## orthorhombic MnFe3Ni8 [Fmmm]
MACE-MPA-0 (machine-learned potential) results
cell volume V (Z = 4): 542.2 Å³
volume per atom: 11.30 Å³

## cubic V6RhPd [Pm-3]
HSE06 results
cell volume V: 106.3 Å³
number of atoms in the cell: 8

## orthorhombic Ta4W3Al [Pmmm]
r²SCAN results
cell volume V (8 atoms): 134.5 Å³

## monoclinic Al3GaO4 [C2]
r²SCAN results
cell volume V: 204.6 Å³
number of formula units Z: 2

## monoclinic Ti6C3SO [C2]
MACE-MPA-0 (machine-learned potential) results
cell volume V (Z = 2): 262.9 Å³

## RbCoH3 [P63/mmc]
r²SCAN results
cell volume V (10 atoms): 136.5 Å³

## monoclinic Hg3ZnSeTe3 [Cm]
HSE06 results
cell volume V (16 atoms): 514.0 Å³

## rhombohedral TaMo6 [R-3]
PBEsol results
cell volume V (hexagonal axes, Z = 3): 327.8 Å³